formula & symmetry & functional & result \\
\hline
Mg8Pt & I4/mmm & r2SCAN & mean Bader basin volume V$_{Bader}$ of Mg 13.5 Å^3; mean Bader basin volume V$_{Bader}$ of Pt 63.2 Å^3 \\
Cu$_3$PdLa$_2$As$_4$ & P$\bar{4}$m2, No. 115 & r2SCAN & mean Bader basin volume V$_{Bader}$ of La 21.4 Å^3; mean Bader basin volume V$_{Bader}$ of Pd 18.7 Å^3; mean Bader basin volume V$_{Bader}$ of Cu 13.5 Å^3; mean Bader basin volume V$_{Bader}$ of As 21.2 Å^3 \\
GaZn$_3$Pd$_4$La$_2$ & P$\bar{4}$m2, No. 115 & r2SCAN & mean Bader basin volume V$_{Bader}$ of La 22.2 Å^3; mean Bader basin volume V$_{Bader}$ of Pd 21.9 Å^3; mean Bader basin volume V$_{Bader}$ of Zn 15.0 Å^3; mean Bader basin volume V$_{Bader}$ of Ga 16.6 Å^3 \\
C15 TaV2 & Fd-3m & r2SCAN & mean Bader basin volume V$_{Bader}$ of Ta 18.1 Å^3; mean Bader basin volume V$_{Bader}$ of V 13.3 Å^3 \\
AgHf$_4$Si$_4$ & C2/m, No. 12 & r2SCAN & mean Bader basin volume V$_{Bader}$ of Hf 14.8 Å^3; mean Bader basin volume V$_{Bader}$ of Ag 18.5 Å^3; mean Bader basin volume V$_{Bader}$ of Si 18.9 Å^3 \\
CuNi$_4$La & Cmmm, No. 65 & r2SCAN & mean Bader basin volume V$_{Bader}$ of La 19.4 Å^3; mean Bader basin volume V$_{Bader}$ of Ni 13.0 Å^3; mean Bader basin volume V$_{Bader}$ of Cu 13.6 Å^3 \\
PaNaKCl$_6$ & P$\bar{3}$1c, No. 163 & r²SCAN+rVV10 & mean Bader basin volume V$_{Bader}$ of K 21.7 Å^3; mean Bader basin volume V$_{Bader}$ of Na 9.1 Å^3; mean Bader basin volume V$_{Bader}$ of Pa 19.6 Å^3; mean Bader basin volume V$_{Bader}$ of Cl 36.8 Å^3 \\
AlPrH$_6$ & R$\bar{3}$m, No. 166 & r2SCAN & mean Bader basin volume V$_{Bader}$ of Pr 18.5 Å^3; mean Bader basin volume V$_{Bader}$ of Al 4.4 Å^3; mean Bader basin volume V$_{Bader}$ of H 8.7 Å^3 \\
Ag$_3$SbSe$_4$ & I$\bar{4}$2m, No. 121 & r²SCAN+rVV10 & mean Bader basin volume V$_{Bader}$ of Ag 23.7 Å^3; mean Bader basin volume V$_{Bader}$ of Sb 23.6 Å^3; mean Bader basin volume V$_{Bader}$ of Se 30.6 Å^3 \\
Al$_4$P$_6$S$_{18}$ & C2, No. 5 & r²SCAN+rVV10 & mean Bader basin volume V$_{Bader}$ of Al 5.0 Å^3; mean Bader basin volume V$_{Bader}$ of P 10.7 Å^3; mean Bader basin volume V$_{Bader}$ of S 27.2 Å^3 \\
Bi$_2$Ag$_2$BaO$_6$ & C2/m, No. 12 & r2SCAN & mean Bader basin volume V$_{Bader}$ of Ag 30.0 Å^3; mean Bader basin volume V$_{Bader}$ of Ba 26.0 Å^3; mean Bader basin volume V$_{Bader}$ of Bi 16.4 Å^3; mean Bader basin volume V$_{Bader}$ of O 16.3 Å^3 \\
AlGaCuTi & Pmmm, No. 47 & r2SCAN & mean Bader basin volume V$_{Bader}$ of Ti 10.8 Å^3; mean Bader basin volume V$_{Bader}$ of Cu 16.0 Å^3; mean Bader basin volume V$_{Bader}$ of Ga 18.1 Å^3; mean Bader basin volume V$_{Bader}$ of Al 12.2 Å^3 \\
Ho$_3$Se$_4$O$_{12}$F & P6$_3$mc, No. 186 & r2SCAN & mean Bader basin volume V$_{Bader}$ of Ho 12.4 Å^3; mean Bader basin volume V$_{Bader}$ of Se 18.2 Å^3; mean Bader basin volume V$_{Bader}$ of O 14.2 Å^3; mean Bader basin volume V$_{Bader}$ of F 12.1 Å^3 \\
C$_{21}$H$_{16}$O & P$\bar{1}$, No. 2 & r²SCAN+rVV10 & mean Bader basin volume V$_{Bader}$ of C 10.7 Å^3; mean Bader basin volume V$_{Bader}$ of H 6.8 Å^3; mean Bader basin volume V$_{Bader}$ of O 14.3 Å^3 \\
Au$_2$Se & Pn$\bar{3}$m, No. 224 & r²SCAN+rVV10 & mean Bader basin volume V$_{Bader}$ of Au 30.6 Å^3; mean Bader basin volume V$_{Bader}$ of Se 22.1 Å^3 \\
InScY & I4mm, No. 107 & r2SCAN & mean Bader basin volume V$_{Bader}$ of Y 22.1 Å^3; mean Bader basin volume V$_{Bader}$ of Sc 18.3 Å^3; mean Bader basin volume V$_{Bader}$ of In 36.0 Å^3 \\
AlZnMg$_6$Ba$_2$ & R$\bar{3}$m, No. 166 & r2SCAN & mean Bader basin volume V$_{Bader}$ of Ba 34.9 Å^3; mean Bader basin volume V$_{Bader}$ of Mg 15.0 Å^3; mean Bader basin volume V$_{Bader}$ of Zn 61.8 Å^3; mean Bader basin volume V$_{Bader}$ of Al 71.0 Å^3 \\
Ga$_5$ZnMg$_6$ & Cmmm, No. 65 & r2SCAN & mean Bader basin volume V$_{Bader}$ of Mg 6.7 Å^3; mean Bader basin volume V$_{Bader}$ of Zn 26.7 Å^3; mean Bader basin volume V$_{Bader}$ of Ga 30.4 Å^3 \\
MoGdO$_4$ & I4$_1$/amd, No. 141 & r²SCAN+U & mean Bader basin volume V$_{Bader}$ of Gd 14.1 Å^3; mean Bader basin volume V$_{Bader}$ of Mo 12.6 Å^3; mean Bader basin volume V$_{Bader}$ of O 15.5 Å^3 \\
Pt$_2$Ba$_7$Na$_3$ & Cmmm, No. 65 & r2SCAN & mean Bader basin volume V$_{Bader}$ of Na 54.9 Å^3; mean Bader basin volume V$_{Bader}$ of Ba 49.5 Å^3; mean Bader basin volume V$_{Bader}$ of Pt 49.4 Å^3 \\
MnAgKI$_4$ & I$\bar{4}$, No. 82 & r²SCAN+U+rVV10 & mean Bader basin volume V$_{Bader}$ of K 22.6 Å^3; mean Bader basin volume V$_{Bader}$ of Ag 23.4 Å^3; mean Bader basin volume V$_{Bader}$ of Mn 18.1 Å^3; mean Bader basin volume V$_{Bader}$ of I 50.2 Å^3 \\
HfMgY$_2$N & P4/mmm, No. 123 & r2SCAN & mean Bader basin volume V$_{Bader}$ of Y 19.0 Å^3; mean Bader basin volume V$_{Bader}$ of Mg 17.0 Å^3; mean Bader basin volume V$_{Bader}$ of Hf 36.4 Å^3; mean Bader basin volume V$_{Bader}$ of N 15.0 Å^3 \\
Ce3NiPt2InSn2 & Amm2 & r2SCAN & mean Bader basin volume V$_{Bader}$ of Ce 20.5 Å^3; mean Bader basin volume V$_{Bader}$ of Ni 16.8 Å^3; mean Bader basin volume V$_{Bader}$ of Pt 26.8 Å^3; mean Bader basin volume V$_{Bader}$ of In 22.4 Å^3; mean Bader basin volume V$_{Bader}$ of Sn 24.1 Å^3 \\
HfTl$_4$S$_4$ & P$\bar{1}$, No. 2 & r²SCAN+rVV10 & mean Bader basin volume V$_{Bader}$ of Tl 29.6 Å^3; mean Bader basin volume V$_{Bader}$ of Hf 12.5 Å^3; mean Bader basin volume V$_{Bader}$ of S 26.1 Å^3 \\